Calculated properties

hafnon (hafnium silicate), vacant oxygen site by PBE0 → metastable (+/2+) double donor level above the valence band 4.02 eV, metastable (0/+) donor level above the valence band 3.43 eV, metastable (-/0) acceptor level above the valence band 6.80 eV, metastable (2-/-) double acceptor level above the valence band 6.69 eV
cubic indium oxide, oxygen-site carbon by r2SCAN meta-GGA (remark: the host may rearrange around C_O(+4)) → metastable (4+/5+) transition level above the valence band 0.19 eV
MgO (Fm-3m), B on Mg's site next to Ga on Mg's site by HSE06 hybrid DFT (remark: B_Mg–Ga_Mg(-2) has rearranged away from the named sites) → metastable (2-/-) double acceptor level above the valence band 5.63 eV, metastable (2-/-) double acceptor level below the conduction band 0.91 eV
anatase TiO2 (I41/amd), Al on Ti's site next to N on O's site by r2SCAN meta-GGA → metastable (4+/5+) transition level above the valence band 0.29 eV, metastable (3+/4+) transition level above the valence band 1.59 eV, metastable (2+/3+) triple donor level above the valence band 1.64 eV, metastable (+/2+) double donor level above the valence band 1.20 eV, metastable (2-/-) double acceptor level above the valence band 1.30 eV
polar orthorhombic hafnium oxide (Pca21), complex formed by hafnium-site aluminum and hafnium-site scandium by r2SCAN meta-GGA (remark: the host may rearrange around Al_Hf–Sc_Hf(0)) → metastable (-/0) acceptor level above the valence band 0.74 eV
alpha-alumina, complex formed by aluminum-site carbon and a vacant aluminum site by HSE06 hybrid DFT (remark: C_Al–v_Al(-5) may not be converged) → metastable (6-/5-) transition level above the valence band 7.16 eV, metastable (6-/5-) transition level below the conduction band 0.94 eV
w-aluminum nitride, complex formed by aluminum-site germanium and aluminum-site titanium by r2SCAN meta-GGA → metastable (0/+) donor level above the valence band 3.88 eV, metastable (-/0) acceptor level above the valence band 3.67 eV
baddeleyite (zirconia), complex formed by oxygen-site carbon and a vacant oxygen site by HSE06 hybrid DFT (remark: C_O–v_O(+8) is lower with its parts further apart; the host may rearrange around C_O–v_O(+8); C_O–v_O(+8) may not be converged) → metastable (7+/8+) transition level above the valence band 3.00 eV, metastable (7+/8+) transition level below the conduction band 2.21 eV
wurtzite BeO (P63mc), B on Be's site next to interstitial H by HSE06 hybrid DFT (remark: B_Be–H_i(-4) may not be converged) → metastable (4-/3-) transition level above the valence band 8.32 eV, metastable (4-/3-) transition level below the conduction band 1.26 eV
InGaZnO4 (IGZO) (P2/m), complex formed by gallium-site silicon and a vacant gallium site, an ordered alloy by r2SCAN meta-GGA (remark: Si_Ga–v_Ga can rearrange into a lower defect) → metastable (-/0) acceptor level above the valence band 0.33 eV, metastable (2-/-) double acceptor level above the valence band 0.77 eV